r2SCAN, quasi-harmonic to first order, at constant pressure, with the electrons' part, if any gives MnP-type MoAs a r2SCAN isobaric heat capacity at 300 K of 47.8 J/(mol K).

PBEsol+DMFT predicts that Ni3AlS4 [No. 121] has an electronic specific-heat coefficient γ of 27.480 mJ/(mol K²).

r2SCAN meta-GGA gives Ni12CuSn3 [No. 123] a convex hull distance ΔE_hull of 36 meV atom⁻¹, an energy of cohesion of 4.41 eV/atom, a DOS at the Fermi level of 0.79 per eV per atom, an unrenormalised electronic heat capacity coefficient of 29.8 mJ/(mol K²), a ρ_calc of 9.63 g/cm3 and a formation enthalpy with spin-orbit coupling of -0.064 eV/atom.

r2SCAN, harmonic, at constant volume predicts that ThSi2-type YSi2 [No. 141] has a molar heat capacity at constant volume at 298 K (harmonic, r²SCAN) of 67.2 J/(mol K).

PBEsol+DMFT predicts that TiCoIrAl [No. 93] has an electronic specific-heat coefficient γ of 18.996 mJ/(mol K²).

r2SCAN meta-GGA predicts that Rb6GeF12 [No. 148] has a convex hull distance ΔE_hull of 79 meV atom⁻¹, an energy of cohesion of 3.59 eV/atom, a DOS at the Fermi level of 0.72 per eV per atom, an unrenormalised electronic heat capacity coefficient of 32.1 mJ/(mol K²) and a ρ_calc of 3.35 g/cm3.

PBEsol+DMFT gives TiS [No. 187] an electronic specific-heat coefficient γ of 0.880 mJ/(mol K²).

r2SCAN meta-GGA predicts that Y5MgS6 [No. 12] has a convex hull distance ΔE_hull of 47 meV atom⁻¹, an energy of cohesion of 5.46 eV/atom, a DOS at the Fermi level of 0.34 per eV per atom, an unrenormalised electronic heat capacity coefficient of 9.7 mJ/(mol K²) and a ρ_calc of 4.44 g/cm3.

r2SCAN+U predicts that Li2MnF6 [No. 164] has a S_vib at 50 K of 8.1 J/(mol K), a S_vib at 100 K of 36.9 J/(mol K), a S_vib at 200 K of 109.8 J/(mol K), a S_vib at 298 K of 174.6 J/(mol K), a S_vib at 600 K of 311.4 J/(mol K) and a S_vib at 1000 K of 422.1 J/(mol K).

r2SCAN meta-GGA gives Ti9ZnIn2 [P4/mmm] a convex hull distance ΔE_hull of 18 meV atom⁻¹, an energy of cohesion of 4.19 eV/atom, a DOS at the Fermi level of 0.61 per eV per atom, an unrenormalised electronic heat capacity coefficient of 17.3 mJ/(mol K²) and a ρ_calc of 5.58 g/cm3.

r2SCAN meta-GGA predicts that Zr2MnGa2 [No. 127] has a convex hull distance ΔE_hull of 36 meV atom⁻¹, an energy of cohesion of 4.60 eV/atom, a DOS at the Fermi level of 0.87 per eV per atom, an unrenormalised electronic heat capacity coefficient of 10.20 mJ/(mol K²) and a ρ_calc of 6.79 g/cm3.

r2SCAN meta-GGA predicts that SrAu2F8 [No. 82] has a Cv (T = 50 K) of 74 J/(mol K), a Cv (T = 100 K) of 136 J/(mol K), a Cv (T = 200 K) of 201 J/(mol K), a Cv (T = 298 K) of 231 J/(mol K), a Cv (T = 600 K) of 262 J/(mol K) and a Cv (T = 1000 K) of 270 J/(mol K).

PBEsol+DMFT gives IrRh3 [No. 221] an electronic specific-heat coefficient γ of 13.760 mJ/(mol K²).

r2SCAN meta-GGA gives Cs2SO4 [Pnma] a Cv (T = 50 K) of 62.3 J/(mol K), a Cv (T = 100 K) of 88.9 J/(mol K), a Cv (T = 200 K) of 111.3 J/(mol K), a Cv (T = 298 K) of 128.1 J/(mol K), a Cv (T = 600 K) of 155.4 J/(mol K) and a Cv (T = 1000 K) of 166.6 J/(mol K). In the lab, Cs2SO4 (Pnma) shows a heat capacity of 134.9 J/(mol K) (298 K).

r2SCAN meta-GGA gives TiNiIrGa [No. 119] a convex hull distance ΔE_hull of 0.0 meV atom⁻¹, an energy of cohesion of 5.54 eV/atom, a DOS at the Fermi level of 0.19 per eV per atom, an unrenormalised electronic heat capacity coefficient of 1.84 mJ/(mol K²), a ρ_calc of 11.38 g/cm3 and a formation enthalpy with spin-orbit coupling of -0.709 eV/atom.

r2SCAN meta-GGA gives MgAgGa3 [No. 11] a convex hull distance ΔE_hull of 53 meV atom⁻¹, an energy of cohesion of 2.67 eV/atom, a DOS at the Fermi level of 0.26 per eV per atom, an unrenormalised electronic heat capacity coefficient of 3.05 mJ/(mol K²) and a ρ_calc of 6.29 g/cm3.